First-principles data

According to r2SCAN with HSE06 band edges, a zinc-on-magnesium antisite in ordered Mg0.5Zn0.5O in R-3m (at the allowed chemical potentials that minimize its formation energy) has a formation energy for EF in the middle of the band gap of 0.30 eV.
At the r2SCAN with HSE06 band edges level, Hf vacancy in CaHfTi2O7 in P-1 (site 2i at 0.25 1.0 0.48, in the growth that favours it most) shows a formation energy for EF in the middle of the band gap of 4.15 eV.
According to r2SCAN with HSE06 band edges, Ti on Si's site in 8H-SiC in P63mc (site 2b at 1/3 2/3 0.38, in the growth that favours it most) has a formation energy for EF in the middle of the band gap of 2.34 eV.
At the r2SCAN+rVV10 with HSE06 band edges level, interstitial yttrium in YAuS2 in R-3m (at the allowed chemical potentials that minimize its formation energy) (remark: further charges may be stable) shows a formation energy for EF in the middle of the band gap of 3.23 eV.
At the r2SCAN with HSE06 band edges level, a tin atom occupying an indium lattice site in ordered In0.5Al0.5N in Pna21 (Δμ from equilibrium with the host's decomposition products) shows a formation energy for EF in the middle of the band gap of -0.43 eV.
At the r2SCAN+rVV10 with HSE06 band edges level, a terbium atom occupying a tellurium lattice site in Te2SO7 in Pmn21 (at the allowed chemical potentials that minimize its formation energy) shows a formation energy for EF in the middle of the band gap of 0.57 eV.
According to r2SCAN+rVV10 with HSE06 band edges, Br on Se's site in rock-salt PbSe in Fm-3m (in the growth that favours it most) (remark: further charges may be stable) has a formation energy for EF in the middle of the band gap of -0.08 eV.
At the r2SCAN+rVV10 with HSE06 band edges level, a lanthanum atom occupying a barium lattice site in Ba2SiSe4 in P21/m (Wyckoff site 2e at 0.21, 0.25, 0.04, growth conditions giving the lowest defect formation energy) (remark: further charges may be stable) shows a formation energy for EF in the middle of the band gap of 0.31 eV.
At the r2SCAN with HSE06 band edges level, a potassium atom occupying a barium lattice site in Ba5Re3O15Cl in P63cm (6c site (0.26, 0, 0.24), most favorable growth conditions for this defect) shows a formation energy for EF in the middle of the band gap of 0.94 eV.
At the r2SCAN+rVV10 with HSE06 band edges level, an oxygen atom occupying an antimony lattice site in AgIn2SbTe2 in Cmc21 (at the allowed chemical potentials that minimize its formation energy) (remark: further charges may be stable) shows a formation energy for EF in the middle of the band gap of 1.66 eV.
According to r2SCAN+rVV10 with HSE06 band edges, a vacancy on the selenium sublattice in NaSmSe2 in R-3m (at the allowed chemical potentials that minimize its formation energy) (remark: further charges may be stable) has a formation energy for EF in the middle of the band gap of 0.17 eV.
According to r2SCAN with HSE06 band edges, interstitial Li in zinc-blende BP in F-43m (in the growth that favours it most) has a formation energy for EF in the middle of the band gap of 2.01 eV.
According to r2SCAN with HSE06 band edges, a nitrogen atom occupying a sulfur lattice site in Cu2CdGeSeS3 in Cm (Wyck. 2a, frac. coords. 0.89 0 0.75, most defect-favoring growth limit) has a formation energy for EF in the middle of the band gap of 2.63 eV.
At the r2SCAN with HSE06 band edges level, a selenium atom occupying a sulfur lattice site in Ca2P2S6 in P21/c (Wyckoff site 4e at 0.27, 0.69, 0.95, growth conditions giving the lowest defect formation energy) (remark: further charges may be stable) shows a formation energy for EF in the middle of the band gap of 0.01 eV.
According to r2SCAN with HSE06 band edges, a strontium-on-magnesium antisite in SrMg2S3 in P-3m1 (at the allowed chemical potentials that minimize its formation energy) has a formation energy for EF in the middle of the band gap of 0.45 eV.
At the r2SCAN with HSE06 band edges level, S on Sn's site in SrSnS3 in Pnma (in the growth that favours it most) (remark: further charges may be stable) shows a formation energy for EF in the middle of the band gap of 1.79 eV.
According to r2SCAN with HSE06 band edges, Ti vacancy in Nd2Ti2O5S2 in I4/mmm (in the growth that favours it most) has a formation energy for EF in the middle of the band gap of 3.57 eV.
According to r2SCAN+rVV10 with HSE06 band edges, K on Ba's site in BaTb2S4 in Pnma (in the growth that favours it most) (remark: further charges may be stable) has a formation energy for EF in the middle of the band gap of 0.08 eV.
At the r2SCAN with HSE06 band edges level, a lithium atom occupying an indium lattice site in indium gallium zinc oxide in R3m (at the allowed chemical potentials that minimize its formation energy) shows a formation energy for EF in the middle of the band gap of 3.31 eV.
At the r2SCAN+rVV10 with HSE06 band edges level, Ag vacancy in AgMg2InSe4 in I-42m (in the growth that favours it most) (remark: further charges may be stable) shows a formation energy for EF in the middle of the band gap of 0.60 eV.
At the r2SCAN with HSE06 band edges level, interstitial hydrogen in calcium acid pyrophosphate in C2/c (at the allowed chemical potentials that minimize its formation energy) shows a formation energy for EF in the middle of the band gap of 1.36 eV.
According to r2SCAN+rVV10 with HSE06 band edges, a vacancy on the indium sublattice in indium monosulfide in R3m (Wyck. 3a, frac. coords. 0 0 0, most defect-favoring growth limit) (remark: further charges may be stable) has a formation energy for EF in the middle of the band gap of 2.31 eV.
At the r2SCAN+rVV10 with HSE06 band edges level, an arsenic atom occupying a tellurium lattice site in barium tritelluride in P-421m (2c site (0, 0.5, 0.12), most favorable growth conditions for this defect) (remark: further charges may be stable) shows a formation energy for EF in the middle of the band gap of 0.61 eV.
At the r2SCAN with HSE06 band edges level, a fluorine atom occupying an oxygen lattice site in strontium cyanate in R3c (18b site (0.17, 0.42, 0.54), in equilibrium with the compound's decomposition products) (remark: further charges may be stable) shows a formation energy for EF in the middle of the band gap of 2.34 eV.